Calculated properties

Crystal  Space group  Functional  Result
ZrSSe  P3m1  LDA  cell volume 67.14 Å³; number of formula units Z 1; volume per atom 22.38 Å³
GeSi2O6  I-42m  PBE  cell volume (Z = 4) 703.8 Å³